Calculated properties

In21Ge8.1Sn4.8Si2.9O63.2 glass | r2SCAN+rVV10 (remark: a learned potential made the glass) | density 5.95 g/cm³
hexagonal Sr(BF4)3 (#176) | DFT-r2SCAN | principal EFG component V_zz at the Sr site -1.26 ×10²¹ V/m² | η of the EFG at Sr 0.00 | Sr quadrupolar coupling magnitude 9.28 MHz | highest Sr NQR frequency 1.55 MHz | principal EFG component V_zz at the B site -0.25 ×10²¹ V/m² | η of the EFG at B 0.58
Ni3C (P6322), (11-20) surface, 11.3 Å film | DFT-r2SCAN | surface energy σ 2.47 J/m^2
rhombohedral HfTiCN (#160) | DFT-r2SCAN | (ρλ)_max (worst transport axis) 9.93 ×10⁻¹⁶ Ω m²
Sc2AsSb (P4/mmm) | MACE-MPA-0 (machine-learned potential) | elastic Debye temperature θ_D 345.1 K
tetragonal V5Sb4 (#87) | MACE-MPA-0 (machine-learned potential) | enthalpy of formation -0.12 eV per atom
Nb0.5Ni0.5B (#63), random substitutional alloy | DFT-r2SCAN (remark: The cell didn't keep the structure that is given, since its atoms lie 0.28 Å (rms) from their sites, so its values are those of a distorted form) | mixing enthalpy 168.5 meV per atom | regular-solution coefficient of the mixing energy 1.348 eV per shared site | density 7.21 g/cm³ | V/V_Vegard − 1 4.4 %
Cu2CdSiSe1.5S2.5 (Pmn21), random alloy | DFT-r2SCAN | V/N 20.3 Å3/atom
triclinic Li4CrO(PO4)2 (#2) | r2SCAN+U | energy above the convex hull 38 meV per atom | density 2.87 g/cm³
tetragonal NbPd4 (#87), ε_biax = -1.5% in the (001) plane | DFT-HSE06 | frequency of the lowest Γ-point optical mode (negative values denote imaginary frequencies) 126.2 cm^-1
trigonal Sc2CoAgSn2 (#156) | r2SCAN + spin-orbit coupling | m_orb(Co) for M ∥ a 0.084 μB
orthorhombic Cu2S3(100) (#43) | r2SCAN+rVV10 | work function Φ 5.40 eV
tetragonal Na2SrSnS4 (#121) | DFT-PBEsol | ε(0) 14.7
BaSb2O6 (P-31m), electrons | HSE06 + spin-orbit coupling | Seebeck coefficient at room temperature and a carrier concentration of 1e+18 cm⁻³ -386 uV/K | Seebeck coefficient at room temperature and a carrier concentration of 1e+19 cm⁻³ -197 uV/K | Seebeck coefficient at room temperature and a carrier concentration of 1e+20 cm⁻³ -61 uV/K
triclinic RbSnSeS2 (#2) | r2SCAN+rVV10 | mean atoms-in-molecules (AIM) charge on Rb 0.84 e | mean atoms-in-molecules (AIM) charge on Sn 1.51 e | mean atoms-in-molecules (AIM) charge on Se -0.84 e | mean atoms-in-molecules (AIM) charge on S -0.75 e
TiSn2O4 (P42/mbc), (110) surface | DFT-r2SCAN | H adsorption energy at an anion site 0.26 eV
hexagonal Ca6GaN5 (#193), antisite Ga on the N sublattice (Ga(N)), 6g (0.7, 0, 0.25), in the defect's most favourable growth limit | r2SCAN with HSE06 band edges (remark: further charges may be stable) | formation energy in the +3 charge state with the Fermi level at the valence band maximum -1.56 eV | formation energy in the +2 charge state with the Fermi level at the valence band maximum -0.80 eV
tetragonal In2SnTe (#122), at T = 300 K | r2SCAN+rVV10 | intragrain lattice thermal conductivity along a for a grain size of 100 nm 2.1 W m-1 K-1 | κ_L ∥ b (within one 100 nm grain) 2.1 W m-1 K-1 | lattice thermal conductivity along the c axis within a single 100 nm grain 1.8 W m-1 K-1
orthorhombic MnB4 (#71), +4.5% shear deformation between [001] and [100] | DFT (LDA) | net magnetic moment μ 0.09 μ_B/atom
SnSi3 (Cm) | PET-OMat-S (machine-learned potential) | Hill-averaged shear modulus G_H 33.61 GPa | VRH Young's modulus 84.22 GPa | mixing enthalpy (reference states: Si and Sn, both in space group Cmcm) 102.7 meV per atom | VRH Poisson's ratio 0.253 | Vickers hardness H_V from an empirical formula 5.075 GPa | polycrystalline P-wave velocity 5.601 km s⁻¹
tetragonal MnPt3Zn2 (#123) | DFT-r2SCAN | DOS(E_F) 0.23 per eV per atom
tetragonal BaCuSe2(001) (#129), 9.4 Å thick layer | DFT-HSE06 | work function Φ 5.28 eV
K2LiCuH4 (Fddd) | DFT-r2SCAN | energy above the convex hull 16 meV per atom | cohesive energy per atom 2.34 eV per atom | density 1.99 g/cm³
BaGaAl3 (I4mm) | DFT-r2SCAN | barium 5d density of states at the Fermi energy per eV per barium atom 0.24 | gallium 4s density of states at the Fermi energy per eV per gallium atom 0.025 | gallium 4p density of states at the Fermi energy per eV per gallium atom 0.19 | aluminum 3p density of states at the Fermi energy per eV per aluminum atom 0.17